First-principles data

When CaPdGa₃ (Cmcm, no. 63) is calculated with r2SCAN, the Re(ε) at 633 nm is -3.5 and the imaginary part of the relative permittivity at 633 nm is 23.
When Cs2PdAt6 (Fm-3m) is calculated with r2SCAN+rVV10, the Re(ε) at 633 nm is -0.20 and the imaginary part of the relative permittivity at 633 nm is 1.9.
We ran r2SCAN on Y₃Pt₂ (P4/mbm, no. 127) and found that its Re(ε) at 633 nm is -5.7 and its imaginary part of the relative permittivity at 633 nm is 15.
When TaNiRuPd (Pmmm, no. 47) is calculated with r2SCAN, the Re(ε) at 633 nm is 7.1 and the imaginary part of the relative permittivity at 633 nm is 45.
We ran r2SCAN on YHfRhIr (F4̄3m, no. 216) and found that its Re(ε) at 633 nm is -5.0 and its imaginary part of the relative permittivity at 633 nm is 10.
When CuSb₂S₄ (Fd3̄m, no. 227) is calculated with r2SCAN, the Re(ε) at 633 nm is 15 and the imaginary part of the relative permittivity at 633 nm is 5.2.
We ran r2SCAN on V₄CH₃ (R3̄m, no. 166) and found that its Re(ε) at 633 nm is -2.6 and its imaginary part of the relative permittivity at 633 nm is 23.
We ran r2SCAN on SrCo2Ga2 (I4/mmm) and found that its Re(ε) at 633 nm is -1.6 and its imaginary part of the relative permittivity at 633 nm is 17.
We ran r2SCAN+rVV10 on SrRu₄Bi₁₂ (Im3̄, no. 204) and found that its Re(ε) at 633 nm is 11 and its imaginary part of the relative permittivity at 633 nm is 35.
We ran r2SCAN on CaLaNi₄Ge₄ (P4/mmm, no. 123) and found that its Re(ε) at 633 nm is 1.5 and its imaginary part of the relative permittivity at 633 nm is 11.
When ZrFeRh4Zn2 (P4/mmm) is calculated with r2SCAN, the Re(ε) at 633 nm is 8.1 and the imaginary part of the relative permittivity at 633 nm is 25.
We ran r2SCAN on Mg₁₃Ga₃ (Amm2, no. 38) and found that its Re(ε) at 633 nm is -33 and its imaginary part of the relative permittivity at 633 nm is 17.
When Ta2Ir2Au (P4/mbm) is calculated with r2SCAN, the Re(ε) at 633 nm is 7.1 and the imaginary part of the relative permittivity at 633 nm is 21.
We ran r2SCAN on Sr2Ir3AgGe4 (P-4m2) and found that its Re(ε) at 633 nm is -8.0 and its imaginary part of the relative permittivity at 633 nm is 10.
We ran r2SCAN on Pt₁₂AgSn₃ (P4/mmm, no. 123) and found that its Re(ε) at 633 nm is -5.3 and its imaginary part of the relative permittivity at 633 nm is 34.
When Ca₃Pd₄ (R3̄, no. 148) is calculated with r2SCAN, the Re(ε) at 633 nm is -4.4 and the imaginary part of the relative permittivity at 633 nm is 8.8.
When La₃B₄ (Immm, no. 71) is calculated with r2SCAN, the Re(ε) at 633 nm is -5.0 and the imaginary part of the relative permittivity at 633 nm is 11.
We ran r2SCAN on Ca3Ru2Ge4 (C2/m) and found that its Re(ε) at 633 nm is 2.3 and its imaginary part of the relative permittivity at 633 nm is 14.
We ran r2SCAN on ZnGa₂Al (P4/mmm, no. 123) and found that its Re(ε) at 633 nm is -60 and its imaginary part of the relative permittivity at 633 nm is 27.
When SrPt2ZnIn (I-4m2) is calculated with r2SCAN, the Re(ε) at 633 nm is -2.5 and the imaginary part of the relative permittivity at 633 nm is 11.
We ran r2SCAN on V₂Rh₅Pt (Amm2, no. 38) and found that its Re(ε) at 633 nm is 0.53 and its imaginary part of the relative permittivity at 633 nm is 73.
We ran r2SCAN on Sc₂ZnC (P6₃/mmc, no. 194) and found that its Re(ε) at 633 nm is 2.9 and its imaginary part of the relative permittivity at 633 nm is 11.
We ran r2SCAN on Ca₂GaAl (P4/mmm, no. 123) and found that its Re(ε) at 633 nm is -9.6 and its imaginary part of the relative permittivity at 633 nm is 15.
When Ca5Pt4Ag (P4/mmm) is calculated with r2SCAN, the Re(ε) at 633 nm is -16 and the imaginary part of the relative permittivity at 633 nm is 14.
When Ta₂S₃ (P2₁/m, no. 11) is calculated with r2SCAN, the Re(ε) at 633 nm is 8.1 and the imaginary part of the relative permittivity at 633 nm is 6.8.
When TiVMo₄ (P4/mmm, no. 123) is calculated with r2SCAN, the Re(ε) at 633 nm is -0.75 and the imaginary part of the relative permittivity at 633 nm is 28.
We ran r2SCAN on CaPb₃ (Pm3̄m, no. 221) and found that its Re(ε) at 633 nm is -27 and its imaginary part of the relative permittivity at 633 nm is 14.
We ran r2SCAN on Y4Ni3Al16 (P4/mmm) and found that its Re(ε) at 633 nm is 5.1 and its imaginary part of the relative permittivity at 633 nm is 26.
When Y2PdIn (P4/mmm) is calculated with r2SCAN, the Re(ε) at 633 nm is 0.43 and the imaginary part of the relative permittivity at 633 nm is 16.
When Nb₆WAl (Amm2, no. 38) is calculated with r2SCAN, the Re(ε) at 633 nm is -10 and the imaginary part of the relative permittivity at 633 nm is 29.
When TlAuSe (Imma) is calculated with r2SCAN+rVV10, the Re(ε) at 633 nm is 16 and the imaginary part of the relative permittivity at 633 nm is 8.8.
We ran r2SCAN on Sc3RhInGa2Ge2 (Amm2) and found that its Re(ε) at 633 nm is 11 and its imaginary part of the relative permittivity at 633 nm is 20.